PdSc2O4 [Immm]
functional: r2SCAN
calculated direct band gap: 0.49 eV

Gd(OH)2Cl [#11]
functional: HSE06
calculated direct band gap: 6.37 eV

CdI2-type TiCl2
functional: r²SCAN+U+rVV10
calculated direct band gap: 2.24 eV

BaFe2Se4 [#87]
functional: HSE06
calculated direct band gap: 2.26 eV

RbNbF5 [#15]
functional: HSE06
calculated direct band gap: 2.30 eV

WTeO6 [R-3]
functional: HSE06
calculated direct band gap: 3.81 eV
mass density: 6.82 g/cc
energy relative to the most stable decomposition products: 27 meV per atom

K2Zn7Sn2As8 [#137]
functional: HSE06
calculated direct band gap: 0.44 eV

CaTa2O6 [#162]
functional: r²SCANh
calculated direct band gap: 5.67 eV
calculated band-gap energy (incl. SOC): 5.65 eV
mass density: 6.94 g/cc
energy relative to the most stable decomposition products: 46 meV per atom
experiment: CaTa2O6 (phase not stated): band gap = 4.0 eV